We ran PET-MAD-S 1.6 (machine-learned potential) on monoclinic K2RbTlCl4 (P2/m) and found that its conventional cell volume is 262.8 Å³ and its number of formula units Z is 1.
When rhombohedral AlIn6N7 (R3m) is calculated with PET-OMat-S (machine-learned potential), the cell volume (hexagonal axes, Z = 3) is 642.4 Å³.
When hexagonal Mn5MgSe6 (P-62m) is calculated with PBEsol, the volume of the unit cell (12 atoms) is 274.8 Å³.
When trigonal CrTlTe2 (P-3m1) is calculated with r2SCAN, the volume of the unit cell (Z = 1) is 116.4 Å³.
When orthorhombic VTi2Hf2N5 (Imm2) is calculated with PBEsol, the cell volume is 201.5 Å³ and the number of atoms in the cell is 20.
We ran HSE06 on cubic SnSTe (F-43m) and found that its volume of the unit cell (Z = 16) is 1394 Å³ and its volume per atom is 29.05 Å³.
When rhombohedral LiCrC2O6 (R-3) is calculated with r2SCAN, the volume of the conventional unit cell (hexagonal axes, Z = 3) is 270.6 Å³.
When monoclinic Au4BaAs2 (C2/m) is calculated with r2SCAN, the unit cell volume is 346.3 Å³ and the number of atoms in the cell is 14.